{"formula": "Ni14PdPt", "sg": "Amm2", "xc": "r²SCAN", "palladium electric field gradient (V_zz) [×10²¹ V/m²]": -3.29, "size of the Pd NMR quadrupolar coupling C_Q [MHz]": 52.5, "maximum palladium nuclear quadrupole resonance (NQR) frequency [MHz]": 15.6}
{"formula": "6H-perovskite Ba3MgSb2O9", "case": "V_Sb", "xc": "r²SCAN with HSE06 band edges", "unpaired electron count at charge +2": 1, "unpaired electron count at charge +1": 0.00, "unpaired electron count at charge 0": 1, "unpaired electron count at charge -1": 0.00, "unpaired electron count at charge -2": 1}
{"formula": "Li8Ba3Ca3Si4N12", "sg": "P2", "xc": "r²SCAN+U ΔSCF, scaled to measurement", "est. first 4f-to-5d transition energy of Ce(III) in absorption [eV]": 2.11}
{"formula": "(001) Ba3Cr2O8 surface", "sg": "C2", "case": "top layer Ba, then 3 O, from the bulk band edges", "xc": "HSE06", "surface IP [eV]": 3.60}
{"formula": "SrS2(112)/InS(010) interface", "xc": "r²SCAN+rVV10 with HSE06 band edges", "ΔE_v (SrS2 relative to InS) [eV]": 0.67, "ΔE_c (SrS2 relative to InS) [eV]": 1.15}
{"formula": "(100) Zr2Rh2In surface", "sg": "P4/mbm", "case": "3.7 Å thick", "xc": "r²SCAN", "γ_surf [J m-2]": 1.84}
{"formula": "KMg6AlGe3O13(OH)F", "sg": "P-1", "xc": "r²SCAN", "ρ_calc [g/cm³]": 3.52, "E_compound − E_competing phases [meV/atom]": 21, "E_coh [eV per atom]": 5.14}
{"formula": "(110) BeZnTe2 surface", "sg": "I-42d", "case": "6.2 Å thick", "xc": "PBEsol", "γ_surf [J m-2]": 0.43}
{"formula": "AgNb3O8", "sg": "Ibam", "xc": "r²SCAN", "energy above the convex hull [meV/atom]": 9, "E_coh [eV per atom]": 6.29, "ρ_calc [g/cm³]": 6.33}
{"formula": "Ca2MgWO6", "sg": "P21/c", "case": "Mg_Ca, at the chemical potential limit most favorable to the defect", "xc": "r²SCAN with HSE06 band edges", "remark": "further charges may be stable", "defect formation energy at the valence band maximum (q = 0) [eV]": 0.85, "defect formation energy at the valence band maximum (q = -1) [eV]": 5.84}
{"formula": "In2AlMoO6", "sg": "R3", "xc": "r²SCAN+U", "rms vibrational amplitude of oxygen in the c direction at 298 K [angstrom]": 0.075, "u_rms,⊥c(O, 298 K) [angstrom]": 0.068}
{"formula": "AgCuSn2", "sg": "P4/mmm", "xc": "PET-OMat-S (machine-learned potential)", "volume [A^3/atom]": 20.6}
{"formula": "Pt5NiGe3", "sg": "Amm2", "xc": "PBEsol", "electronic density of states near the Fermi level (within about 0.2 eV) [states/eV per atom]": 0.271}
{"formula": "LuNbO4", "sg": "P2/c", "case": "F_O, 4g site at (0.25, 0.07, 0.59)", "xc": "r²SCAN with HSE06 band edges", "remark": "further charges may be stable", "luminescence band width at 300 K for capture of a hole by the defect with charge 0 [eV]": 0.60}
{"formula": "ZnWSiN4", "sg": "R3m", "xc": "r²SCAN", "ρ_calc [g/cm³]": 6.90, "E_compound − E_competing phases [meV/atom]": 391, "E_coh [eV per atom]": 5.11, "D(E_F) [per eV per atom]": 0.43}
{"formula": "La3Co7Ga2", "sg": "C2/m", "case": "Hg substituting for Ga, 1 in 6", "xc": "PBEsol", "electronic density of states near the Fermi level (within about 0.4 eV) [states/eV per atom]": 1.218, "DOS spin polarization near E_F [%]": -12.25, "net magnetic moment of the simulation cell (spin only) [Bohr magnetons]": 3.913, "max. atomic spin moment m_s [Bohr magnetons]": 0.687}